AgMnTe₂ (No. 166) by r2SCAN → energy above hull 41 meV/atom, cohesive energy 2.96 eV/atom, states at Fermi level 0.27 per eV per atom, unenhanced Sommerfeld coefficient 2.60 mJ/(mol K²), density 7.05 g/cm³, formation energy with spin-orbit coupling -0.296 eV/atom